Formula; Symmetry; Method; Result
La3MnSb5; P63/mcm; r2SCAN+rVV10; "density 7.20 g/cm³; energy above competing phases 44 meV/atom; cohesive energy 4.38 eV/atom; states at Fermi level 0.41 per eV per atom"
rubidium zirconium bromide Rb2ZrBr6; Fm-3m; r2SCAN+rVV10; "density 4.14 g/cm³; energy above competing phases -78 meV/atom; cohesive energy 3.70 eV/atom"